1. Ca₃Hg₃Sb₄ (I4̄3d, #220), temperature: 300, bands: hse06, carriers: electrons, doping: 19: AMSET without the carriers' screening of phonons (r²SCAN's bands fitted to HSE06's, with spin-orbit coupling) S (AMSET, ne = 10¹⁹ cm⁻³, T = 300 K) -212 μV/K, AMSET power factor at room temperature and optimal electron doping 37.0 μW/(cm K²), maximum n-type power factor along the best axis at room temperature (AMSET) 37.0 μW/(cm K²), best-to-worst-axis S²σ ratio at room temperature from AMSET, at the electron concentration that maximizes the best-axis S²σ 1.0, peak n-type ZT at room temperature with an assumed lattice thermal conductivity 0.67
2. RbCu₂TaTe₄ (Pma2, #28), temperature: 300, bands: hse06, carriers: electrons, doping: 19: AMSET without the carriers' screening of phonons (r²SCAN's bands fitted to HSE06's, with spin-orbit coupling) S (AMSET, ne = 10¹⁹ cm⁻³, T = 300 K) -301 μV/K, AMSET power factor at room temperature and optimal electron doping 2.4 μW/(cm K²), maximum n-type power factor along the best axis at room temperature (AMSET) 2.9 μW/(cm K²), best-to-worst-axis S²σ ratio at room temperature from AMSET, at the electron concentration that maximizes the best-axis S²σ 2.0, peak n-type ZT at room temperature with an assumed lattice thermal conductivity 0.06